First-principles data

Q: What does MACE-MPA-0 (machine-learned potential) give for ordered KSe<sub>0.5</sub>S<sub>0.5</sub> in P6<sub>3</sub>mc (under biaxial strain of +1.5% in the (0001) plane)?
A: The total energy per atom referenced to zero strain is 1.843 meV atom⁻¹ and the mean in-plane stress σ<sub>∥</sub> (positive = tensile) is 0.571 GPa.

Q: What does r2SCAN+rVV10 give for Ba<sub>2</sub>Pd<sub>6</sub>GaAs in R-3m (-0.5% axial strain in the [0001] direction)?
A: The total energy per atom referenced to zero strain is 0.136 meV atom⁻¹ and the axial stress under uniaxial loading (tensile positive) is -0.340 GPa.

Q: What does PBEsol+D3(BJ) give for ordered Ga<sub>0.2</sub>Al<sub>0.8</sub>N in I-4 (+1% axial strain in the [110] direction)?
A: The total energy per atom referenced to zero strain is 0.789 meV atom⁻¹ and the axial stress under uniaxial loading (tensile positive) is 2.414 GPa.

Task: estimate the SevenNet-l3i5 (machine-learned potential) result for A15 Nb<sub>3</sub>Ge in Pm-3n (uniaxial [110] strain of +1.5%, laterally clamped).
Answer: total energy per atom referenced to zero strain 3.055 meV atom⁻¹ and axial stress under uniaxial loading (tensile positive) 3.704 GPa

Task: estimate the PET-OMat-S+D3(BJ) (machine-learned potential) result for ordered Cd<sub>0.75</sub>Zn<sub>0.25</sub>Te in Amm2 (-1.5% axial strain in the [100] direction).
Answer: total energy per atom referenced to zero strain 0.855 meV atom⁻¹ and axial stress under uniaxial loading (tensile positive) -0.575 GPa

Q: What does MACE-MPA-0 (machine-learned potential) give for HfRuIrAl in F-43m (uniaxial [111] strain of +2%, laterally clamped)?
A: The total energy per atom referenced to zero strain is 7.052 meV atom⁻¹ and the axial stress under uniaxial loading (tensile positive) is 7.074 GPa.

Q: What does PET-OMAD-S (machine-learned potential) give for Cd4ZnSTeSe3 in C2 (+1.6% uniaxial strain along [010])?
A: The total energy per atom referenced to zero strain is 0.575 meV atom⁻¹ and the axial stress under uniaxial loading (tensile positive) is 0.439 GPa.

Q: What does r²SCAN give for Ga<sub>2</sub>Se<sub>2</sub>Te in I4<sub>1</sub>md (uniaxial [001] strain of +1%, laterally clamped)?
A: The total energy per atom referenced to zero strain is 0.402 meV atom⁻¹ and the axial stress under uniaxial loading (tensile positive) is 0.438 GPa.

Q: What does rev-vdW-DF2 give for Hf<sub>2</sub>TiS<sub>4</sub>Se<sub>2</sub> in Cm (under biaxial strain of -0.5% in the (001) plane)?
A: The total energy per atom referenced to zero strain is 0.635 meV atom⁻¹ and the mean in-plane stress σ<sub>∥</sub> (positive = tensile) is -0.799 GPa.

Q: What does PET-OMAD-S+D3(BJ) (machine-learned potential) give for Na<sub>2</sub>SiMoN<sub>4</sub> in I-4 (under biaxial strain of +1.5% in the (001) plane)?
A: The total energy per atom referenced to zero strain is 2.281 meV atom⁻¹ and the mean in-plane stress σ<sub>∥</sub> (positive = tensile) is 1.822 GPa.

Task: estimate the r2SCAN+D3(BJ) result for InGa<sub>2</sub>TeSe<sub>2</sub> in P3m1 (under biaxial strain of +2.4% in the (0001) plane).
Answer: total energy per atom referenced to zero strain 9.290 meV atom⁻¹ and mean in-plane stress σ<sub>∥</sub> (positive = tensile) 2.120 GPa

Q: What does LDA give for HfZr<sub>2</sub>TiO<sub>8</sub> in C222 (under biaxial strain of +1.5% in the (010) plane)?
A: The total energy per atom referenced to zero strain is 5.260 meV atom⁻¹ and the mean in-plane stress σ<sub>∥</sub> (positive = tensile) is 4.303 GPa.